According to DFT (r2SCAN), the (31-3) surface of ScTiNiSi2 [C2/m] (no spin) has a surface energy per unit area of 1.84 J/m^2. According to DFT (PBEsol), YRu2GeSi(100) surface [I4mm] (film thickness 8.3 Å) has a surface energy per unit area of 2.31 J/m^2.